Computed values

CrRu3 [P6_3/mmc] | r2SCAN + SOC | orbital moments (spins along c, Cr): -0.004 μB | orbital moments (spins along a, Cr): -0.001 μB
Y2Cr2Ge2C [C2/m] | r2SCAN + SOC | orbital moments (spins along [0.27 0 1], Cr): -0.016 μB
V2CrCoIr2Al2 [P-4m2] | r2SCAN + SOC | orbital moments (spins along a, Cr): 0.024 μB
FeAl2B2 [P4/mbm] | r2SCAN + SOC | orbital moments (spins along c, Fe): 0.010 μB
Rb2NiMnS4 [Fddd] | r2SCAN + SOC | orbital moments (spins along b, Ni): 0.071 μB
La2MnNi2 [Immm] | r2SCAN + SOC | orbital moments (spins along [−0.29 0 1], La): -0.003 μB
Fe5Ni4 [I4/mmm] | r2SCAN + SOC | orbital moments (spins along c, Ni): 0.041 μB | orbital moments (spins along a, Ni): 0.050 μB
CrGeMoO6 [P4_2nm] | r2SCAN + SOC | orbital moments (spins along c, Cr): -0.028 μB | orbital moments (spins along c, Mo): -0.042 μB | orbital moments (spins along a, Cr): -0.026 μB | orbital moments (spins along a, Mo): -0.032 μB
Li2CrCl4 [C2/c] | r2SCAN + SOC | orbital moments (spins along [0.48 0 1], Cr): -0.029 μB
NbVAl [Imma] | r2SCAN + SOC | orbital moments (spins along c, V): -0.020 μB
Mn2CoZnN [P4/mmm] | r2SCAN + SOC | orbital moments (spins along c, Co): 0.074 μB | orbital moments (spins along c, Zn): -0.002 μB | orbital moments (spins along c, N): -0.003 μB
Sc2CrGaC [P4/mmm] | r2SCAN + SOC | orbital moments (spins along a, Cr): -0.019 μB
NiRh4Pd [P4/mmm] | r2SCAN + SOC | orbital moments (spins along c, Ni): 0.074 μB | orbital moments (spins along [110], Ni): 0.056 μB
GaAlVF6 [P312] | r2SCAN + SOC | orbital moments (spins along c, V): -0.028 μB | orbital moments (spins along [1 −1 0], V): -0.026 μB
TiCoZn2 [Pmmn] | r2SCAN + SOC | orbital moments (spins along b, Co): 0.050 μB
Nb2V3Mn [P6_3/mmc] | r2SCAN + SOC | orbital moments (spins along c, V): -0.005 μB | orbital moments (spins along a, V): -0.009 μB
Y2MnRh3 [R-3m] | r2SCAN + SOC | orbital moments (spins along [0.50 1 −0.19], Rh): 0.000 μB
Ba3FeO4 [R-3c] | r2SCAN + SOC | orbital moments (spins along c, Fe): 0.010 μB | orbital moments (spins along a, Fe): 0.038 μB
TaNbV2O6 [R3] | r2SCAN + SOC | orbital moments (spins along [1 −0.44 −0.50], Nb): -0.081 μB | orbital moments (spins along [0.65 1 −0.04], Nb): -0.049 μB
CoRu3 [P-6m2] | r2SCAN + SOC | orbital moments (spins along c, Co): 0.089 μB | orbital moments (spins along a, Co): 0.079 μB
MoNi3Rh3 [P6_3/m] | r2SCAN + SOC | orbital moments (spins along c, Ni): 0.050 μB | orbital moments (spins along c, Rh): 0.010 μB | orbital moments (spins along a, Mo): -0.002 μB | orbital moments (spins along a, Ni): 0.051 μB | orbital moments (spins along a, Rh): 0.009 μB
Ti3Fe2Al3 [P-62m] | r2SCAN + SOC | orbital moments (spins along c, Fe): 0.046 μB | orbital moments (spins along a, Ti): -0.010 μB | orbital moments (spins along a, Fe): 0.048 μB
La2CrPd3As4 [P-4m2] | r2SCAN + SOC | orbital moments (spins along c, La): -0.003 μB
Na3CrCl6 [P-31c] | r2SCAN + SOC | orbital moments (spins along [1 −1 0], Cr): -0.018 μB